Within r2SCAN, SrAlTaO<sub>5</sub> (space group C2/c, No. 15) is found to have a Fröhlich coupling constant α for holes of 5.09, a polaron binding energy for holes of 389 meV and an average energy of the polar longitudinal-optic modes of 71 meV.
Within r2SCAN, TiSnO4 (space group I-4m2) is found to have a Fröhlich coupling constant α for holes of 5.43, a polaron binding energy for holes of 422 meV and an average energy of the polar longitudinal-optic modes of 72 meV.
BaSr<sub>5</sub>O<sub>6</sub> (space group C2/m, No. 12) was studied in r2SCAN, where its Fröhlich coupling constant α for holes equals 5.36 and its average energy of the polar longitudinal-optic modes equals 55 meV.
Within r2SCAN, double perovskite La<sub>2</sub>ZnPtO<sub>6</sub> is found to have a Fröhlich coupling constant α for holes of 2.99, a polaron binding energy for holes of 160 meV, a polaron mass for holes of 3.8 mₑ and an average energy of the polar longitudinal-optic modes of 51 meV.
KZnSb (space group P-6m2) was studied in r2SCAN+rVV10 and r2SCAN, where its Fröhlich coupling constant α for holes equals 0.562, its polaron binding energy for holes equals 11 meV and its average energy of the polar longitudinal-optic modes equals 19 meV.